According to r2SCAN+rVV10, stannite Cu2ZnSiTe4 (space group I-42m) has a compliances at 0 K (S11 + S12) of 13.5 1/TPa, a compliances at 0 K (S13) of -7.81 1/TPa and a compliances at 0 K (S33) of 21.2 1/TPa.
At the r²SCAN level, Ca1 Ir1 O6 Sr3 (space group R-3c, no. 167) shows a compliances at 0 K (S11 + S12) of 4.78 1/TPa, a compliances at 0 K (S13) of -1.39 1/TPa and a compliances at 0 K (S33) of 5.11 1/TPa.
According to r²SCAN, Pd2 Si3 Y3 (space group Cmcm, no. 63) has a compliances at 0 K (S11) of 6.42 1/TPa, a compliances at 0 K (S22) of 7.98 1/TPa, a compliances at 0 K (S33) of 7.52 1/TPa, a compliances at 0 K (S12) of -2.74 1/TPa, a compliances at 0 K (S13) of -0.87 1/TPa and a compliances at 0 K (S23) of -2.36 1/TPa.
At the r²SCAN level, Rh2Al5 (space group P63/mmc) shows a compliances at 0 K (S11 + S12) of 3.45 1/TPa, a compliances at 0 K (S13) of -0.94 1/TPa and a compliances at 0 K (S33) of 4.08 1/TPa.
According to r2SCAN+rVV10, hexagonal GST124 has a compliances at 0 K (S11 + S12) of 12.0 1/TPa, a compliances at 0 K (S13) of -6.03 1/TPa and a compliances at 0 K (S33) of 30.8 1/TPa.